Computed values

intermetallic Mg₆PtAg₂ in P-3m1 / r²SCAN / mean Bader charge (Mg): 1.39 e / mean Bader charge (Pt): -2.73 e / mean Bader charge (Ag): -2.79 e
La₆Pd₆P₁₇ (lanthanum palladium phosphide) in I-43m / r²SCAN / mean Bader charge (La): 1.72 e / mean Bader charge (Pd): -0.33 e / mean Bader charge (P): -0.49 e